monoclinic K2MoO4 (C2/m, monoclinic) was studied in HSE06, of the electrons alone, at long wavelengths, where its optical anisotropy Δn equals 0.008 and its n equals 1.574.

Within dielectric-dependent PBE0, Hf0.8Ta0.2O1.28N0.55 on 4H-SiC (remark: a learned potential made the glass) is found to have a theoretical E_g of the dielectric of 4.112 eV.

Within PBEsol, hexagonal ZnTe (P6422, hexagonal) is found to have a lowest q = 0 optical phonon frequency ν_opt (minus sign if imaginary) of 43.38 cm^-1.

Within r²SCAN with HSE06 band edges, the point defect O_i in rhombohedral RbTmO2 (R-3m, rhombohedral) (under the most favorable growth conditions for the defect) is found to have a formation energy with the Fermi level at midgap of 2.27 eV.

orthorhombic Sr3Mg2Zn2 (Pbcm, orthorhombic) was studied in r2SCAN, where its Zn 3d orbital occupancy per atom equals 10 and its Zn 3d-band center vs. E_F (occupied states) equals -7.20 eV.

Within r²SCAN+rVV10 with HSE06 band edges, a tetragonal SnO(001)/cubic GaP(100) junction is found to have a valence band offset (SnO relative to GaP) of 0.00246 eV and a conduction band offset (SnO relative to GaP) of -1.97 eV.

tetragonal CaGeN (P4/nmm, tetragonal) was studied in r2SCAN, where its G-modulus equals 57 GPa and its tensile modulus equals 140 GPa.

tetragonal AgCu2SbSe4 (I-42m, tetragonal) was studied in HSE06, where its highest Γ-point phonon frequency without LO–TO splitting (HSE06) equals 240 cm^-1, its maximum IR mode intensity calculated with HSE06 equals 178 km/mol per formula unit, its summed intensity of all IR-active modes per unit volume with the HSE06 hybrid functional equals 3.33 km/mol per Å³, its relative contribution of the most intense peak to the total infrared intensity at the HSE06 level equals 27 % and its frequency ω of the mode with the highest IR intensity at the HSE06 level equals 232 cm^-1.